DFT results

SrPtGa (No. 194)
functional: r2SCAN meta-GGA
cell volume (6 atoms): 144.9 Å³